orthorhombic Sr$_{2}$Bi$_{2}$O$_{5}$ in Pnma, no. 62 | DFT (r2SCAN) | highest phonon frequency 668 cm-1 | highest longitudinal phonon frequency at gamma 668 cm-1 | mean phonon frequency 254 cm-1 | Debye temperature of the mean phonon frequency 488 K | widest phonon gap 123 cm-1 | zero point energy 47.3 meV/atom
orthorhombic SrCa$_{2}$Te$_{3}$ in Immm, no. 71 | r²SCAN+rVV10 | highest phonon frequency 212 cm-1 | highest longitudinal phonon frequency at gamma 212 cm-1 | mean phonon frequency 116 cm-1 | Debye temperature of the mean phonon frequency 222 K | widest phonon gap 0 cm-1 | zero point energy 21.5 meV/atom